Calculated properties

r²SCAN gives rhombohedral Ti3Fe9Si4 in R-3m (remark: the magnetic order is undecided) a net magnetic moment per formula unit of 4.0 μB. PBEsol predicts that trirutile-type Li2MoF6 in P42/mnm has a net magnetic moment per formula unit of 2.00 μB. r²SCAN gives monoclinic CaBeO2 in P21/c a net magnetic moment per formula unit of 0.00 μB. r²SCAN+U gives monoclinic PbV2O6 in C2/m a net magnetic moment per formula unit of 0.00 μB.